Calculated properties

crystal  space group  functional  remark  total magnetic moment [μB/formula unit]
Ge2 O6 Pt1  P42/mnm, tetragonal  r2SCAN meta-GGA  -  0.00
Br5 Cs2 F1 U1  Cm, monoclinic  r2SCAN+U  -  2.00
Co4 Mn9 O26  P321, trigonal  r2SCAN+U+rVV10  the magnetic order is undecided  29.00
Bi1 I1 O4  C2221, orthorhombic  r2SCAN+rVV10  -  0.00
Mn3 Ni3 Sn2  Amm2, orthorhombic  DFT (PBEsol)  another spin order may be lower  7.06
Ho6 Se8 Y1  Fm-3m, cubic  r2SCAN+rVV10  4f moments left out  0.00
Bi1 Er2 Se1  R-3m, rhombohedral  HSE06 hybrid DFT  another spin order may be lower  6.08
Ca2 In1 N4 P1  Pmn21, orthorhombic  DFT-LDA  -  0.00
Mg1 Nb3 O8  P1, triclinic  r2SCAN meta-GGA  the magnetic order is undecided  1.00
As1 Cu2 F8 Sr1  P-1, triclinic  r2SCAN meta-GGA  another spin order may be lower  1.00
Ca1 Li2 O4 Ti1  I-42m, tetragonal  r2SCAN meta-GGA  -  0.00
V1 W1 Zr2  R-3m, rhombohedral  WC  -  0.00
USbTe  P4/nmm  DFT (PBEsol)  -  2.53
Ag2 Al1 Ga1 Te4  I-4, tetragonal  r2SCAN meta-GGA  -  0.00
O2 V1  Pa-3, cubic  r2SCAN meta-GGA  -  1.00
Ag13 Ba14 H1 Rh1 Sb13  P-6, hexagonal  HSEsol  -  0.00